## Al1 Hf1 Mo1 (#63)
r2SCAN meta-GGA results
net moment: 0.00 μB/formula unit

## Ba1 La2 O8 Sr1 V2 (#38)
HSEsol results
remark: another spin order may be lower
net moment: 4.00 μB/formula unit